* boron subarsenide (B6As): PET-OMAD-S (machine-learned potential) volume of the unit cell (hexagonal axes) 385.9 Å³, number of atoms in the cell 42
* rhombohedral ordered CdS0.5Se0.25Te0.25 in No. 160: GGA-PBE conventional cell volume (hexagonal axes) 707.2 Å³, number of atoms in the cell 24, volume per atom 29.47 Å³
* Cu2HgGeTeSSe2 in P1: HSE cell volume 191.1 Å³, number of atoms in the cell 8, volume per atom 23.89 Å³
* orthorhombic Na5LiAs2 in No. 51: GGA-PBE unit cell volume 380.8 Å³, number of formula units Z 2
* trigonal Y2Bi2NCl in No. 156: r²SCAN+D3(BJ) volume of the unit cell (12 atoms) 293.8 Å³
* Sr2LiAgIn4Sn2 in Amm2: GGA-PBEsol volume of the unit cell 520.1 Å³, number of formula units Z 2
* tetragonal Mn2BeAs2 in No. 137: r²SCAN cell volume 179.0 Å³, number of formula units Z 2, volume per atom 17.90 Å³
* tetragonal TiNi2Zn in No. 123: r²SCAN cell volume V 50.00 Å³, number of formula units Z 1, volume per atom 12.50 Å³
* rhombohedral MoB3 in No. 166: SevenNet-0 (machine-learned potential) unit cell volume (hexagonal axes) 221.9 Å³, number of atoms in the cell 24, volume per atom 9.247 Å³
* rhombohedral InGa2BSb4 in No. 160: LDA volume of the conventional unit cell (hexagonal axes) 637.5 Å³, number of atoms in the cell 24, volume per atom 26.56 Å³
* trigonal ZrSnSe3Te in No. 156: LDA unit cell volume 152.9 Å³, number of formula units Z 1
* Ru2NbAl in Fm-3m: GGA-PBE volume of the conventional unit cell (Z = 4) 236.6 Å³